At the DFT (r2SCAN) level, Eu2NBr [R-3m] shows a cell volume (hexagonal axes) of 269.6 Å³ and a number of formula units Z of 3. At the DFT (r2SCAN) level, Sr2PdAu [Amm2] shows a unit cell volume of 226.8 Å³ and a number of atoms in the cell of 8. According to r²SCAN+rVV10, Rb2MgBr4 [I4/mmm] has a unit cell volume (Z = 2) of 467.5 Å³. At the DFT-LDA level, BaIn2SnO6 [R3] shows a unit cell volume (hexagonal axes, Z = 3) of 414.1 Å³ and a volume per atom of 13.80 Å³.